Within DFT (PBEsol), MnPd$_{4}$Cu$_{3}$ (P4/mmm) is found to have a volume of the conventional unit cell of 106.3 Å³ and a number of atoms in the cell of 8.